Computed values

With DFT (PBEsol), we obtain for SnHfO$_{3}$ (tin hafnium oxide) (R3m) an elastic constant C$_{13}$ of 80.25 GPa, an elastic constant C$_{33}$ of 153.9 GPa, an elastic constant C$_{44}$ of 47.50 GPa, an isotropic Poisson ratio (VRH) of 0.316, a longitudinal sound velocity v$_{l}$ (polycrystalline) of 4.989 km/s and a shear sound speed (polycrystalline) of 2.589 km/s.

Calculations on RuRh$_{2}$Pt intermetallic (I$\bar{4}$m2) with hybrid DFT (HSE06) yield an elastic constant C$_{13}$ of 218.0 GPa, an elastic constant C$_{33}$ of 483.2 GPa, an elastic constant C$_{44}$ of 216.7 GPa, an isotropic Poisson ratio (VRH) of 0.255, a longitudinal sound velocity v$_{l}$ (polycrystalline) of 6.028 km/s and a shear sound speed (polycrystalline) of 3.455 km/s.

With DFT (PBEsol), we obtain for KReCl$_{6}$ (potassium rhenium chloride) (R$\bar{3}$) an elastic constant C$_{13}$ of 9.99 GPa, an elastic constant C$_{33}$ of 28.08 GPa, an elastic constant C$_{44}$ of 7.92 GPa, a maximum atom-resolved spin moment of 1.254 Bohr magnetons, an isotropic Poisson ratio (VRH) of 0.319 and a longitudinal sound velocity v$_{l}$ (polycrystalline) of 2.242 km/s.

Calculations on VAsO5 (P4/nmm) with rVV10 yield an elastic constant C$_{13}$ of 37.48 GPa, an elastic constant C$_{33}$ of 49.11 GPa, an elastic constant C$_{44}$ of 27.82 GPa and an isotropic Poisson ratio (VRH) of 0.259.

With DFT (PBEsol), we obtain for Cu3FeS4 (I-42m) an elastic constant C$_{13}$ of 79.19 GPa, an elastic constant C$_{33}$ of 102.2 GPa, an elastic constant C$_{44}$ of 27.52 GPa, a maximum atom-resolved spin moment of 2.338 Bohr magnetons, an isotropic Poisson ratio (VRH) of 0.393 and a longitudinal sound velocity v$_{l}$ (polycrystalline) of 5.010 km/s.

With r2SCAN+D3(BJ), we obtain for Ga$_{7}$AlSe$_{8}$ (gallium aluminum selenide) (P3m1) an elastic constant C$_{13}$ of 9.07 GPa, an elastic constant C$_{33}$ of 32.86 GPa, an elastic constant C$_{44}$ of 8.73 GPa and an isotropic Poisson ratio (VRH) of 0.241.